compound & space group & system & functional & result \\
\hline
Mg2SeS & R-3m & substitutional lithium on the magnesium site & the study of a defect (r²SCAN, against HSE06's band edges, with one trapped carrier's self-interaction removed) & formation energy of the defect with the Fermi level at mid-gap, under growth conditions that favour it -0.38 eV \\
Cd4MgTe5 & I-4m2 & substitutional antimony on the tellurium site & the study of a defect (r²SCAN+rVV10, against HSE06's band edges, with one trapped carrier's self-interaction removed) & formation energy of the defect with the Fermi level at mid-gap, under growth conditions that favour it 0.60 eV \\
MgS & F-43m & Ag on Mg's site & the study of a defect (r²SCAN, against HSE06's band edges, with one trapped carrier's self-interaction removed) & formation energy of the defect with the Fermi level at mid-gap, under growth conditions that favour it 0.51 eV \\
AuO & C2/m & interstitial F & the study of a defect (r²SCAN+rVV10, against HSE06's band edges) & formation energy of the defect with the Fermi level at mid-gap, under growth conditions that favour it 0.89 eV; interstitial formation energy at mid-gap (elemental reference) -0.78 eV \\
TaBiO4 & Pnna & silver interstitial defect & the study of a defect (r²SCAN, against HSE06's band edges) & formation energy of the defect with the Fermi level at mid-gap, under growth conditions that favour it 2.49 eV; interstitial formation energy at mid-gap (elemental reference) 2.49 eV \\
SnHgAg2S4 & Pmn21 & hydrogen interstitial defect & the study of a defect (r²SCAN+rVV10, against HSE06's band edges) & formation energy of the defect with the Fermi level at mid-gap, under growth conditions that favour it 0.81 eV \\